DFT results

## Ga$_{4}$Co$_{5}$Fe [No. 123]
r²SCAN results
unit cell volume: 116.4 Å³
number of formula units Z: 1

## Ni$_{5}$YP$_{3}$ [No. 63]
r²SCAN results
unit cell volume: 463.0 Å³
number of formula units Z: 4
volume per atom: 12.86 Å³

## CoFe$_{3}$Ir$_{4}$Sr$_{8}$ [No. 160]
r²SCAN results
unit cell volume (hexagonal axes): 1490 Å³
number of atoms in the cell: 48

## Nb$_{3}$TiC$_{2}$N$_{2}$ [No. 156]
GGA-PBE results
unit cell volume: 176.7 Å³
number of formula units Z: 2
volume per atom: 11.04 Å³

## InVO4 [P-421m]
GGA-PBE results
cell volume (Z = 2): 142.8 Å³

## GaNi$_{7}$As$_{2}$ [No. 139]
r²SCAN results
unit-cell volume: 246.4 Å³
number of formula units Z: 2
volume per atom: 12.32 Å³

## Co$_{5}$Ru$_{2}$ [No. 166]
GGA-PBEsol results
unit cell volume (hexagonal axes, 21 atoms): 240.8 Å³

## MgBaAsH [No. 129]
WC results
unit cell volume (Z = 2): 178.7 Å³
volume per atom: 22.34 Å³

## In$_{3}$Zn [No. 166]
r²SCAN results
unit cell volume (hexagonal axes): 286.1 Å³
number of formula units Z: 3
volume per atom: 23.84 Å³

## AgSCO$_{3}$F$_{3}$ [No. 148]
optPBE-vdW results
cell volume (hexagonal axes, 54 atoms): 782.2 Å³

## Hf2Mn3Ir [R-3m]
HSEsol results
remark: not the ground state
unit cell volume (hexagonal axes, 18 atoms): 293.7 Å³

## AlSc$_{3}$N$_{4}$ [No. 12]
PET-OMAD-S (machine-learned potential) results
cell volume: 167.5 Å³
number of formula units Z: 2

## cubic Al$_{3}$Ti
GGA-PBEsol results
unit cell volume: 61.55 Å³
number of atoms in the cell: 4
volume per atom: 15.39 Å³

## NiUGe [No. 44]
r²SCAN results
volume of the conventional unit cell (12 atoms): 219.7 Å³

## HfZnCu$_{2}$Se$_{4}$ [No. 82]
LDA results
conventional cell volume: 348.1 Å³
number of atoms in the cell: 16

## Bi$_{2}$Ni$_{2}$ScY [No. 115]
LDA results
unit cell volume: 120.4 Å³
number of formula units Z: 1

## Sn$_{2}$Ni$_{9}$W [No. 123]
r²SCAN results
conventional cell volume: 147.0 Å³
number of formula units Z: 1

## Pb$_{3}$GeSn$_{2}$ [No. 156]
GGA-PBEsol results
unit-cell volume (Z = 1): 215.2 Å³
volume per atom: 35.86 Å³

## La$_{2}$Se$_{3}$ [No. 164]
r2SCAN+rVV10 results
volume of the conventional unit cell: 149.5 Å³
number of formula units Z: 1

## CsRbSF6 [P3m1]
r²SCAN results
conventional cell volume (9 atoms): 155.1 Å³

## PdPt [No. 187]
rev-vdW-DF2 results
cell volume V: 30.65 Å³
number of formula units Z: 1

## BiSbSeS$_{2}$ [No. 160]
PBE+D3(BJ) results
cell volume V (hexagonal axes): 380.9 Å³
number of atoms in the cell: 15

## Ga$_{4}$Tl$_{2}$O$_{9}$ [No. 158]
r²SCAN results
cell volume V: 326.1 Å³
number of formula units Z: 2
volume per atom: 10.87 Å³

## Mo2ZrN3 [P-3m1]
GGA-PBE results
unit cell volume: 128.3 Å³
number of formula units Z: 2
volume per atom: 10.69 Å³

## Th$_{2}$SbAs [No. 166]
GGA-PBEsol results
cell volume (hexagonal axes): 343.8 Å³
number of formula units Z: 3

## Kr [No. 166]
HSE06+D3 results
unit-cell volume (hexagonal axes): 501.6 Å³
number of atoms in the cell: 9

## RhCeKS$_{3}$ [No. 11]
r2SCAN+rVV10 results
cell volume V: 302.5 Å³
number of atoms in the cell: 12
volume per atom: 25.21 Å³

## HgSbSe$_{2}$ [No. 166]
SevenNet-0 (machine-learned potential) results
unit cell volume (hexagonal axes): 311.1 Å³
number of atoms in the cell: 12

## InY$_{2}$Ge$_{2}$ [No. 127]
r²SCAN results
unit-cell volume (Z = 2): 228.1 Å³

## NiPd$_{2}$CoFe$_{3}$Mn [No. 12]
GGA-PBEsol results
volume of the conventional unit cell: 195.1 Å³
number of atoms in the cell: 16

## SnNaSc [No. 216]
PET-MAD-S 1.6 (machine-learned potential) results
volume of the unit cell: 307.8 Å³
number of atoms in the cell: 12

## TaTiGe$_{2}$Si$_{2}$ [No. 5]
SevenNet-l3i5 (machine-learned potential) results
conventional cell volume: 184.6 Å³
number of formula units Z: 2